Computed values

We ran PBEsol on indium gallium oxide (InGaO$_3$) [R3c] and found that its cell volume (hexagonal axes) is 331.1 Å³ and its number of atoms in the cell is 30.

When rock-salt titanium carbide is calculated with SCAN, the cell volume is 81.30 Å³, the number of formula units Z is 4 and the volume per atom is 10.16 Å³.

We ran PET-OMat-S (machine-learned potential) on L21 SnCoCu$_2$ and found that its cell volume is 222.4 Å³ and its number of atoms in the cell is 16.

When lithium beryllium arsenide (LiBeAs) [P6$_3$mc] is calculated with r2SCAN+D4, the cell volume (Z = 2) is 79.78 Å³.

We ran r²SCAN on NdNiPt2Si [P4mm] and found that its cell volume is 85.00 Å³ and its number of atoms in the cell is 5.

When Ca$_3$GeO [Imma] is calculated with r²SCAN, the cell volume is 417.1 Å³ and the number of formula units Z is 4.

We ran LDA on Ga$_4$In$_2$P$_2$SbAs$_3$ [P1] and found that its cell volume (12 atoms) is 286.7 Å³.

We ran PBEsol on ordered Mg$_{0.75}$Hg$_{0.25}$O [C2/m] and found that its cell volume (16 atoms) is 171.5 Å³.

We ran r2SCAN+U on orthorhombic neodymium orthoferrite and found that its cell volume (Z = 4) is 238.8 Å³ and its volume per atom is 11.94 Å³.

We ran HSE06 on ZnGe2(NH3)2(CH3)2SeS3 [P1] and found that its cell volume is 887.3 Å³, its number of formula units Z is 2 and its volume per atom is 19.29 Å³.

We ran PBEsol on ordered Zr$_{0.5}$Ti$_{0.5}$O$_2$ [I4$_1$md] and found that its cell volume (24 atoms) is 276.7 Å³.

When yttrium nickel iodide (Y$_2$Ni$_2$I) [P-6m2] is calculated with r2SCAN+rVV10, the cell volume is 113.7 Å³, the number of formula units Z is 1 and the volume per atom is 22.73 Å³.

When antimony trisulfide [P-3m1] is calculated with HSE06+D3, the cell volume (5 atoms) is 124.0 Å³ and the volume per atom is 24.79 Å³.

When In$_4$Au$_5$Ag$_3$Mg$_2$Ca$_2$ [Cm] is calculated with PBEsol, the cell volume (Z = 2) is 634.1 Å³.

We ran LDA on manganese metasilicate clinopyroxene and found that its cell volume (40 atoms) is 444.8 Å³.

We ran r²SCAN on silver gallium iodide (AgGaI$_4$) [I-4] and found that its cell volume (Z = 2) is 495.1 Å³.